First-principles data

Cu3O2(BO3) (space group #14) by Boltzmann equation in r²SCAN+U → κC/(κP + κC) at T = 300 K (r2SCAN+U phonon BTE) 12.18 %, r2SCAN+U average phonon linewidth-to-frequency ratio at 300 K 1.6 %
BaCu(AsO4)F (space group #19) by Boltzmann equation in r²SCAN+U → κC/(κP + κC) at T = 300 K (r2SCAN+U phonon BTE) 28.25 %, r2SCAN+U average phonon linewidth-to-frequency ratio at 300 K 4.0 %